Simulation summary

r2SCAN+rVV10 gives amorphous Ga0.2Ge0.18S0.62 (remark: a learned potential made the glass) a phonon contribution to the entropy at 300 K of 3.64 k_B per atom and a ZPE of 41.4 meV atom⁻¹. r2SCAN predicts that Ag1 Pd8 Zn2 (C2/m) has an energy above hull (E_hull) of 13 meV atom⁻¹, a cohesive energy of the solid of 3.78 eV per atom, a DOS at the Fermi level of 0.61 per eV per atom, a bare Sommerfeld coefficient of 15.8 mJ/(mol K²) and a crystal density of 11.1 g/cm³. r2SCAN predicts that Ag1 Se2 (Pnnm) has a molar heat capacity at constant volume at 50 K of 37.8 J/(mol K), a molar heat capacity at constant volume at 100 K of 58.5 J/(mol K), a molar heat capacity at constant volume at 200 K of 69.6 J/(mol K), a molar heat capacity at constant volume at 298 K of 72.3 J/(mol K), a molar heat capacity at constant volume at 600 K of 74.1 J/(mol K) and a molar heat capacity at constant volume at 1000 K of 74.7 J/(mol K). harmonic phonons in HSE06 (as a correction to r2SCAN's) gives Mg1 O5 Sn2 (Cmcm) a vibrational contribution to the entropy at T = 298 K at the HSE06 level of 143.2 J/(mol K), a HSE06 harmonic constant-volume heat capacity CV at 298 K of 148.8 J/(mol K), an upper-to-lower edge frequency ratio of the lowest phonon band gap (HSE06, 1 if no gap) of 1, a HSE06 highest zone-center phonon frequency without the non-analytical correction of 763 cm-1, a HSE06 imaginary soft-mode frequency (most negative value, 0 if none) of 0 cm-1 and a HSE06 frequency of the softest zone-centre optic mode (negative when imaginary) of 87 cm-1. r2SCAN predicts that Pd3Ag2S (P4132) has a molar heat capacity at constant volume at 50 K of 70.2 J/(mol K), a molar heat capacity at constant volume at 100 K of 109.2 J/(mol K), a molar heat capacity at constant volume at 200 K of 133.8 J/(mol K), a molar heat capacity at constant volume at 298 K of 141.6 J/(mol K), a molar heat capacity at constant volume at 600 K of 147.6 J/(mol K) and a molar heat capacity at constant volume at 1000 K of 148.8 J/(mol K). PET-MAD, harmonic, on a structure that the potential relaxed and DFT didn't gives Sr2SbF (Cmcm) a first phononic band gap edge ratio from a machine-learned interatomic potential (upper/lower, 1 when there is no gap) of 1.09, a MLIP zero-point energy E_ZPE of 25.8 meV atom⁻¹ and a vibrational entropy at 298 K from a machine-learning potential of 156.0 J/(mol K). r2SCAN gives YAgAu4 (F-43m) an energy above hull (E_hull) of 85 meV atom⁻¹, a cohesive energy of the solid of 3.89 eV per atom, a DOS at the Fermi level of 0.49 per eV per atom, a bare Sommerfeld coefficient of 6.90 mJ/(mol K²), a crystal density of 13.95 g/cm³ and a formation energy with SOC of -0.474 eV per atom. PBEsol+DMFT predicts that Co5 Ni1 (P4/mmm) has a linear specific heat coefficient γ of 93.48 mJ/(mol K²). PBEsol+DMFT gives NbRuPdCu (Pmmm) (on the lattice of NbRuNiCu) a linear specific heat coefficient γ of 2.420 mJ/(mol K²). r2SCAN gives Sr2PdGa3 (P-6m2) an energy above hull (E_hull) of 27 meV atom⁻¹, a cohesive energy of the solid of 3.34 eV per atom, a DOS at the Fermi level of 0.64 per eV per atom, a bare Sommerfeld coefficient of 9.00 mJ/(mol K²) and a crystal density of 5.38 g/cm³. PET-OMAD-S (machine-learned potential) gives Ag1 B1 S2 (P2_1) a minimum optical phonon frequency ω_min at the Γ point (imaginary modes negative) of 42.92 cm-1, a mean coefficient of linear thermal expansion at T = 300 K of 17.95 10⁻⁶/K, a Grüneisen γ(300 K) of 1.113, a Cp(300 K) of 82.00 J/(mol K) and a 298.15 K entropy of 112.44 J/(mol K). r2SCAN gives anti-K2NiF4-type Ca4As2O a 298.15 K entropy of 224.98 J/(mol K). r2SCAN+rVV10 predicts that Cu2NbSe4 (P-42m) has an energy above hull (E_hull) of 99 meV atom⁻¹, a cohesive energy of the solid of 4.19 eV per atom, a DOS at the Fermi level of 0.59 per eV per atom, a bare Sommerfeld coefficient of 9.80 mJ/(mol K²) and a crystal density of 5.32 g/cm³. PBEsol+DMFT gives Ag1 Co2 Ni3 (P4/mmm) (-0.75% (001) biaxial strain) a linear specific heat coefficient γ of 151.14 mJ/(mol K²). r2SCAN predicts that Ba2 Ga1 Sn4 Zn3 (P-4m2) has an energy above hull (E_hull) of 3 meV atom⁻¹, a cohesive energy of the solid of 2.90 eV per atom, a DOS at the Fermi level of 0.27 per eV per atom, a bare Sommerfeld coefficient of 6.4 mJ/(mol K²), a crystal density of 6.49 g/cm³ and a formation energy with SOC of -0.464 eV per atom. r2SCAN predicts that Cu2 Sn2 Y1 (C2/m) has an energy above hull (E_hull) of 26 meV atom⁻¹, a cohesive energy of the solid of 4.08 eV per atom, a DOS at the Fermi level of 0.23 per eV per atom, a bare Sommerfeld coefficient of 2.65 mJ/(mol K²), a crystal density of 7.42 g/cm³ and a formation energy with SOC of -0.390 eV per atom. PBEsol predicts that C3 N6 Y2 (C2/m) has a minimum optical phonon frequency ω_min at the Γ point (imaginary modes negative) of 109.1 cm-1, a mean clamped-ion dielectric constant of 4.658, a mean coefficient of linear thermal expansion at T = 300 K of 8.027 10⁻⁶/K, a Grüneisen γ(300 K) of 1.052, a Cp(300 K) of 182.2 J/(mol K) and a 298.15 K entropy of 184.1 J/(mol K). r2SCAN, quasi-harmonic to first order, at constant pressure, with the electrons' part, if any predicts that MnCr2S4 (C2/m) has a heat capacity at constant pressure at 300 K (r2SCAN) of 157.5 J/(mol K). r2SCAN+rVV10 predicts that As2 Cs5 Pd1 (P6_3/mmc) has an energy above hull (E_hull) of 0.0 meV atom⁻¹, a cohesive energy of the solid of 2.27 eV per atom, a DOS at the Fermi level of 0.60 per eV per atom, a bare Sommerfeld coefficient of 11.28 mJ/(mol K²) and a crystal density of 4.69 g/cm³. Measurements on SrH2 (Pnma) find a heat capacity of 9.61 cal/(mol K) (298.15 K). r2SCAN predicts that orthorhombic strontium dihydride (SrH2) has a molar heat capacity at constant volume at 50 K of 11.4 J/(mol K), a molar heat capacity at constant volume at 100 K of 20.1 J/(mol K), a molar heat capacity at constant volume at 200 K of 30.0 J/(mol K), a molar heat capacity at constant volume at 298 K of 41.4 J/(mol K), a molar heat capacity at constant volume at 600 K of 61.5 J/(mol K) and a molar heat capacity at constant volume at 1000 K of 69.3 J/(mol K). r2SCAN+rVV10, harmonic, at constant volume predicts that Cu2Be13Te14 (P3m1) has a r²SCAN-calculated harmonic lattice heat capacity Cv at 298 K of 609 J/(mol K). PBEsol+DMFT gives Co1 Pt2 W1 (Cmcm) (under an applied pressure of 6 GPa) a linear specific heat coefficient γ of 15.600 mJ/(mol K²). r2SCAN gives Cu2 Sc1 Zr1 (Cmcm) an energy above hull (E_hull) of 35 meV atom⁻¹, a cohesive energy of the solid of 4.56 eV per atom, a DOS at the Fermi level of 0.61 per eV per atom, a bare Sommerfeld coefficient of 5.76 mJ/(mol K²) and a crystal density of 6.34 g/cm³. r2SCAN predicts that B4 Ni2 Sc1 (Immm) has an energy above hull (E_hull) of 95 meV atom⁻¹, a cohesive energy of the solid of 5.91 eV per atom, a DOS at the Fermi level of 0.50 per eV per atom, a bare Sommerfeld coefficient of 8.26 mJ/(mol K²) and a crystal density of 5.56 g/cm³.